Computed values

| Compound | Symmetry | Case | Functional | Remark | Result |
|---|---|---|---|---|---|
| trigonal Sn$_{2}$Sb$_{2}$Te$_{4}$S | P$\bar{3}$m1 | hole carriers | r2SCAN+SOC | The undoped crystal's own electrons and holes change the coefficient by 10 μV/K or more up to 10¹⁸ per cm³ at 300 K, up to 10¹⁹ at 600 K and up to 10²⁰ at 900 K, and the second set's often at heavier doping and lower temperature too. Those values hang on the gap, and on giving electrons and holes the same relaxation time. r2SCAN usually makes a gap too narrow. HSE06 gives these bands a gap of 0.11 eV | Seebeck coefficient at 300 K and a carrier concentration of 1e+18 cm⁻³ 164 μV/K; Seebeck coefficient at 300 K and a carrier concentration of 1e+19 cm⁻³ 146 μV/K; Seebeck coefficient at 300 K and a carrier concentration of 1e+20 cm⁻³ 108 μV/K; Seebeck coefficient at 300 K and a carrier concentration of 1e+21 cm⁻³ 39 μV/K |
| LaHfPd6 | P4/mmm | - | r2SCAN | - | imaginary part of the dielectric constant due to interband transitions at 3 eV 20; imaginary part of the dielectric constant due to interband transitions at 5 eV 10 |
| Tl3MgCd2F9 | P-3m1 | - | r2SCAN | - | electric field gradient (EFG) V$_{zz}$ at magnesium nuclei 0.082 ×10²¹ V/m²; magnesium electric field gradient (EFG) asymmetry parameter 0.00; size of the Mg NMR quadrupolar coupling C$_{Q}$ 0.395 MHz; max. NQR freq. (Mg) 0.118 MHz; electric field gradient (EFG) V$_{zz}$ at cadmium nuclei -0.24 ×10²¹ V/m²; cadmium electric field gradient (EFG) asymmetry parameter 0.00 |
| trigonal Sr$_{3}$Fe$_{2}$NbO$_{9}$ | P$\bar{3}$m1 | - | r2SCAN+U | - | elastic stiffness constant C$_{11}$ 294 GPa; elastic stiffness constant C$_{12}$ 114 GPa; elastic stiffness constant C$_{13}$ 100 GPa; elastic stiffness constant C$_{33}$ 306 GPa; elastic stiffness constant C$_{44}$ 83.0 GPa; elastic stiffness constant C$_{14}$ 16.7 GPa |